When intermetallic ScPt6Cu5 [P2/m] is calculated with r2SCAN, the mean interband ε″ (800–2500 nm) is 45.
When Ge2 Sb1 Zr5 [I4/mcm] is calculated with r2SCAN, the mean interband ε″ (800–2500 nm) is 28.
We ran r2SCAN on Y3RhGa3Si2 (yttrium rhodium gallium silicide) [P-62m] and found that its mean interband ε″ (800–2500 nm) is 16.
We ran r2SCAN on intermetallic Zr3Ir5 [Cmmm] and found that its mean interband ε″ (800–2500 nm) is 36.
We ran r2SCAN on intermetallic Ba2MgRh2 [Immm] and found that its mean interband ε″ (800–2500 nm) is 18.
When intermetallic Mn4CoRu [Cmmm] is calculated with r2SCAN, the mean interband ε″ (800–2500 nm) is 31.
We ran r2SCAN+rVV10 on Ba2AgZn3Sb4 (barium silver zinc antimonide) [P-4m2] and found that its mean interband ε″ (800–2500 nm) is 9.6.
When intermetallic Sc3MoAl8 [R3m] is calculated with r2SCAN, the mean interband ε″ (800–2500 nm) is 43.
We ran r2SCAN on W2Ga3Al4 [C2/m] and found that its mean interband ε″ (800–2500 nm) is 20.
We ran r2SCAN on intermetallic Sc3Pd12Zn [P4/mmm] and found that its mean interband ε″ (800–2500 nm) is 20.
We ran r2SCAN on Ca3NiAl3Si2 (calcium nickel aluminum silicide) [P-62m] and found that its mean interband ε″ (800–2500 nm) is 20.
When As1 Pt1 S1 [Pca2_1] is calculated with r2SCAN, the mean interband ε″ (800–2500 nm) is 24.
When intermetallic SmZn2Al2 [I4/mmm] is calculated with r2SCAN, the mean interband ε″ (800–2500 nm) is 29.
We ran r2SCAN on SrHg [Pm-3m] and found that its mean interband ε″ (800–2500 nm) is 27.
We ran r2SCAN on ScZrS3 (scandium zirconium sulfide) [P2_1/m] and found that its mean interband ε″ (800–2500 nm) is 9.0.
We ran r2SCAN on Zr2CuGeSi3 [Cmcm] and found that its mean interband ε″ (800–2500 nm) is 33.
When Y2SnSe (yttrium tin selenide) [R-3m] is calculated with r2SCAN+rVV10, the mean interband ε″ (800–2500 nm) is 14.
When intermetallic MgTi2Ir3 [P4/mmm] is calculated with r2SCAN, the mean interband ε″ (800–2500 nm) is 26.
When Ta3PtN (tantalum platinum nitride) [P2_1/m] is calculated with r2SCAN, the mean interband ε″ (800–2500 nm) is 37.
When Co2 P1 Si1 Y1 [I4mm] is calculated with r2SCAN, the mean interband ε″ (800–2500 nm) is 23.
When Sc6Si5 (scandium silicide) [Ibam] is calculated with r2SCAN, the mean interband ε″ (800–2500 nm) is 29.
When La2ZrIr4Ge3 (lanthanum zirconium iridium germanide) [P-4m2] is calculated with r2SCAN, the mean interband ε″ (800–2500 nm) is 25.
When MgSi (magnesium silicide) [P2_1/m] is calculated with r2SCAN, the mean interband ε″ (800–2500 nm) is 17.
When SmTiGe [P4/nmm] is calculated with r2SCAN, the mean interband ε″ (800–2500 nm) is 18.